DFT results

r2SCAN shifted to the HSE06 gap predicts that BaNd2Ti3O10 (Cmcm) has a RI (long-wavelength limit) of 2.15, an ε_inf of 4.60, a real part of the complex refractive index at 589 nm of 2.21, a Δn(λ → ∞) of 0.034, a Δn(589 nm) of 0.033 and an Abbe's number of 26.